Simulation summary

- Sc4CoGe8 (space group Pmm2): r²SCAN electrons per atom (filled shells, Ge 4p) 2.8, band centre from the Fermi level (filled shells, Ge 4p) -3.27 eV
- Cu2ZnGa2S5 (space group Cm): SevenNet-l3i5 (machine-learned potential) volume 19.3 Å³ per atom
- AgSnF6 (space group P-1): HSE calculated band gap 2.88 eV
- CdCa₂BaS₄ (space group #63): r2SCAN+rVV10 mean Bader charge (Ba) 1.50 e, mean Bader charge (Ca) 1.53 e, mean Bader charge (Cd) 0.81 e, mean Bader charge (S) -1.34 e
- non-crystalline Ge–Se–S (37 at.% Ge, 13 at.% Se and 50 at.% S): r2SCAN with HSE06's shift (remark: a learned potential made the glass) refractive index at 1550 nm 2.318
- Mn₃MgCu₂O₈ (space group #212): r2SCAN+U site moments (Cu) -0.32 μB, site moments (Mn) 2.94 μB
- Ta₂CaSrN₂O₄ (space group #6): MACE-MPA-0 (machine-learned potential) formation energy -2.52 eV per atom
- ScLiNa₂F₆ (space group #14): HSE calculated least direct gap 9.71 eV, calculated band gap with spin-orbit coupling 9.70 eV
- Y2Sb2O (space group C2/m): r2SCAN+rVV10 field gradient Vzz (O) 0.63 ×10²¹ V/m², field gradient's asymmetry (O) 0.16, quadrupole coupling size (O) 0.391 MHz, highest NQR line (O) 0.117 MHz
- MnMg₄N₄ (space group #2): r²SCAN electrons per atom (filled shells, Mn 3d) 5.1, band centre from the valence band top (filled shells, Mn 3d) -3.89 eV, electrons per atom (filled shells, N 2p) 4.8, band centre from the valence band top (filled shells, N 2p) -3.69 eV
- PdSi₃P₄ (space group #121): r²SCAN energy above hull 39 meV/atom, cohesive energy 4.21 eV/atom, density 3.58 g/cm³
- amorphous Si68Ca26Mg6 oxide: r2SCAN+rVV10 (remark: a learned potential made the glass; this method failed its lab check; its conductivities tend to be low) Allen-Feldman thermal conductivity (600 K) 1.02 W/(m K)
- Bi₂La₆Sb₃Te (space group #12): r2SCAN+rVV10 bulk modulus 57 GPa
- AlGaIr₂ (space group #123): PET-OMAD-S (machine-learned potential) shear modulus (Hill average) 89.38 GPa, Young's modulus (Hill average) 236.8 GPa, elastic constant C11 313.6 GPa, elastic constant C12 180.9 GPa, elastic constant C13 180.4 GPa, elastic constant C33 314.3 GPa
- Y3Cu6Ga5 (space group Immm): r²SCAN interband ε2 (3 eV) 11, interband ε2 (5 eV) 8.9
- Ba2SnGe2 (space group Cmmm): r²SCAN reflectance (450 nm) 40 %, reflectance (550 nm) 41 %, reflectance (633 nm) 39 %, reflectance (650 nm) 39 %
- PbZn₃Te₄ (space group #221): MACE-MPA-0 (machine-learned potential) shear modulus (Hill average) 19.74 GPa, Young's modulus (Hill average) 51.47 GPa, elastic constant C11 76.20 GPa, elastic constant C12 27.35 GPa, elastic constant C44 17.12 GPa, Poisson's ratio (Hill average) 0.303
- VNb₄MgO₁₂ (space group #1): r2SCAN+U distance to the next valence band of its spin 0.10 eV
- TiNpAcO₆ (space group #149): r²SCAN energy above hull 67 meV/atom, cohesive energy 6.74 eV/atom, density 7.37 g/cm³, formation energy with spin-orbit coupling -3.449 eV/atom
- WO₂F₂ (tungsten difluoride dioxide) (space group #26): r2SCAN and r2SCAN+rVV10 (remark: signs depend on the cell's orientation) electrons' part of the Pockels coefficient (r33) 5.38 pm/V, electrons' part of the Pockels coefficient (r13) 0.51 pm/V, electrons' part of the Pockels coefficient (r23) -0.09 pm/V, electrons' part of the Pockels coefficient (r42) -0.09 pm/V, electrons' part of the Pockels coefficient (r51) 0.32 pm/V
- Sc4PdAg3 (space group P4/mmm): r²SCAN elastic constant (C11) 130 GPa, elastic constant (C12) 77.8 GPa, elastic constant (C13) 80.1 GPa, elastic constant (C33) 124 GPa, elastic constant (C44) 43.6 GPa, elastic constant (C66) 41.5 GPa
- Zn₁₀Cu₆Ir (space group #162): r²SCAN mean Bader charge (Ir) -0.89 e, mean Bader charge (Cu) -0.17 e, mean Bader charge (Zn) 0.19 e
- TaZnO₃F (space group #2), lithium incorporated on the zinc sublattice (Li_Zn): r2SCAN with HSE06 band edges (remark: further charges may be stable) zero phonon line (electron capture at charge 0) 4.74 eV, relaxation energy (electron capture at charge 0) 1.42 eV, mean phonon energy (electron capture at charge 0) 68 meV, lower bound on the Huang Rhys factor (electron capture at charge 0) 21.0, classical barrier to nonradiative capture (electron capture at charge 0) 1.94 eV, emission peak if radiative (electron capture at charge 0) 3.32 eV
- Ga₄PdPt₃Y₂ (space group #21), aluminum incorporated on the gallium sublattice (Al_Ga) (site 2 of 3), 1 in every 12 substituted: GGA-PBEsol substitution energy -0.37 eV